1. Mg2In3GaO8 [R-3m]: r2SCAN0 unit-cell volume (hexagonal axes) 502.3 Å³, number of atoms in the cell 42